{"compound": "ordered In0.5Ga0.5As0.75Sb0.25", "space_group": "P3m1", "system": "-0.8% uniaxial strain along [1-100]", "method": "PBEsol", "lowest optical-branch frequency at the BZ center (negative for an imaginary mode) [1/cm]": 27.19}
{"compound": "Y6C2NO3", "space_group": "C2/m", "system": "at 2 GPa", "method": "SevenNet-0 (machine-learned potential)", "lowest optical-branch frequency at the BZ center (negative for an imaginary mode) [1/cm]": 112.4}
{"compound": "ordered Hf0.2Ti0.8S2", "space_group": "C2/m", "system": "-1.6% biaxial strain in the (001) plane", "method": "rVV10", "lowest optical-branch frequency at the BZ center (negative for an imaginary mode) [1/cm]": -73.31}
{"compound": "NbIr2Cu", "space_group": "I4/mmm", "method": "PBEsol", "lowest optical-branch frequency at the BZ center (negative for an imaginary mode) [1/cm]": 134.2, "phonon contribution to the basal-plane electrical resistivity at 300 K [micro-ohm cm]": 15.98, "phonon contribution to the c-axis resistivity at 300 K [micro-ohm cm]": 8.820, "total EPC strength λ": 0.349, "electron mean free path at 300 K [nm]": 7.528}